Calculated properties

Within HSE06 + SOC, holes in CdV2O6 (C2/m) is found to have a Seebeck coefficient at 900 K (doping 1e+18 per cm³) of 873 μV/K, a Seebeck coefficient at 900 K (doping 1e+19 per cm³) of 674 μV/K, a Seebeck coefficient at 900 K (doping 1e+20 per cm³) of 476 μV/K and a Seebeck coefficient at 900 K (doping 1e+21 per cm³) of 277 μV/K. An iridium-for-titanium substitution in 1T-titanium ditelluride (1 of 9 replaced) was studied in r²SCAN+rVV10, where its density of states within about 0.4 eV of the Fermi level equals 0.383 states/eV per atom.